Calculated properties

| Crystal | Space group | Functional | Remark | Result |
|---|---|---|---|---|
| tetragonal GdNaInHg | P4/nmm | r2SCAN | another spin order may be lower | magnetic moment 7.36 μB/formula unit |
| RbAu | P63/mmc | HSE06 | - | net moment per formula unit 0.00 μB |
| hexagonal Co6BGe2 | P-62m | MVS | another spin order may be lower | net magnetic moment 7.45 μB/formula unit |
| hexagonal ScTaN2 | P63/mmc | r2SCAN | - | magnetic moment 0.00 μB/formula unit |